Calculated properties

According to r²SCAN, cubic AuIn7 (Fm-3m, cubic) (remark: metallic, and in good metals electrons carry most of the heat) has a bulk over shear modulus of 10.5, a longitudinal sound speed of 2.51 km/s, a transverse sound speed of 0.73 km/s, a mean sound speed of 0.83 km/s, a Debye temperature of 85 K and a minimum lattice thermal conductivity of 0.26 W/(m K).